First-principles data

| formula | symmetry | theory | remark | result |
|---|---|---|---|---|
| Ag1 Bi1 F6 Hg1 | No. 143 | PBEsol | - | cell volume (Z = 1) 121.3 Å³ |
| S4 Ta1 | No. 124 | PET-OMAD-S (machine-learned potential) | - | cell volume 181.2 Å³; number of atoms in the cell 10 |
| La2Ti2O7 | Cmc21 | PBEsol | - | cell volume (Z = 4) 548.1 Å³; volume per atom 12.46 Å³ |
| columbite-type SnO₂ | - | r2SCAN+rVV10 | - | cell volume 141.2 Å³; number of formula units Z 4 |
| Ga1 In1 Se2 Te1 | No. 160 | PBE+D3(BJ) | - | cell volume (hexagonal axes, Z = 3) 369.2 Å³ |
| Al2 Mg2 Se1 Te4 | No. 164 | r2SCAN+rVV10 | - | cell volume 255.8 Å³; number of atoms in the cell 9 |
| Al1 Ba1 In1 Pd1 | No. 160 | HSE06 | - | cell volume (hexagonal axes) 328.7 Å³; number of formula units Z 3; volume per atom 27.39 Å³ |
| C1 N3 V1 Zr3 | No. 123 | PBEsol | not the ground state | cell volume (8 atoms) 90.52 Å³; volume per atom 11.31 Å³ |
| As1 Ba1 Cu2 P1 | No. 99 | PBEsol | - | cell volume 115.2 Å³; number of formula units Z 1 |
| Cs2 O7 Se2 | No. 1 | r2SCAN | - | cell volume (Z = 1) 249.5 Å³ |
| Al2 As4 Ga3 P1 | No. 8 | PBE | - | cell volume 461.3 Å³; number of formula units Z 2 |
| Mg3Hg3Se2Te4 | P3m1 | PBEsol | - | cell volume 378.4 Å³; number of formula units Z 1 |
| Mo5 Ta2 | No. 139 | PET-MAD-S 1.6 (machine-learned potential) | - | cell volume 229.2 Å³; number of atoms in the cell 14; volume per atom 16.37 Å³ |
| Fe1 P1 Se1 | No. 14 | PET-OMAD-S (machine-learned potential) | - | cell volume (Z = 4) 168.5 Å³; volume per atom 14.04 Å³ |
| Cd2 Ir1 | No. 225 | PBEsol | - | cell volume 249.0 Å³; number of formula units Z 4 |
| Mo1 Nb2 P6 V2 W1 | No. 146 | PBEsol | - | cell volume (hexagonal axes) 513.5 Å³; number of formula units Z 3; volume per atom 14.26 Å³ |
| Ge2TiSnO6 | R3m | MACE-MPA-0 (machine-learned potential) | - | cell volume (hexagonal axes, 30 atoms) 403.3 Å³ |
| Ni1 Sb2 Tb1 | No. 129 | r2SCAN | - | cell volume (8 atoms) 178.0 Å³; volume per atom 22.25 Å³ |
| Cl6 Cs2 Pu1 Sr1 | No. 59 | r2SCAN+U | - | cell volume (20 atoms) 729.4 Å³ |
| Co7 Ni1 | No. 225 | MEAM (force field) | - | cell volume 352.8 Å³; number of formula units Z 4 |
| As1 Cd1 Na1 | No. 216 | r2SCAN | - | cell volume 280.9 Å³; number of formula units Z 4 |
| C1 N2 Ta2 V1 | No. 8 | PET-MAD-S 1.6 (machine-learned potential) | - | cell volume 124.0 Å³; number of atoms in the cell 12 |
| Al1 Cu2 Sr1 | No. 166 | PBEsol | - | cell volume (hexagonal axes, Z = 3) 247.7 Å³ |
| 2H-SnS₂ | - | LDA | - | cell volume 64.25 Å³; number of atoms in the cell 3 |
| Sn1 V2 | No. 63 | PET-MAD-S 1.6 (machine-learned potential) | - | cell volume (12 atoms) 189.4 Å³ |
| cubic BaSnO₃ | - | PET-OMAD-S (machine-learned potential) | - | cell volume 70.23 Å³; number of atoms in the cell 5 |
| Hf1 O8 Ti1 Zr2 | No. 65 | LDA | - | cell volume (24 atoms) 282.3 Å³ |
| Ag1 As2 Ga3 Te2 | No. 115 | optB88-vdW | - | cell volume 225.0 Å³; number of formula units Z 1; volume per atom 28.13 Å³ |
| Cs2Ag2SnS4 | Pccm | r2SCAN | - | cell volume (18 atoms) 513.2 Å³ |
| Cd1 Hg4 Te8 Zn3 | No. 160 | Stillinger-Weber (force field) | - | cell volume (hexagonal axes) 1516 Å³; number of formula units Z 3 |
| Al2 Ca1 S4 | No. 7 | r2SCAN+rVV10 | - | cell volume 326.8 Å³; number of formula units Z 2 |
| Gd1 Li1 Sn1 | No. 216 | PBE | - | cell volume (Z = 4) 293.4 Å³ |